We ran r2SCAN+D3(BJ) on Nb2S5 (P21/m) and found that its unit cell volume is 323.5 Å³, its number of formula units Z is 2 and its volume per atom is 23.11 Å³.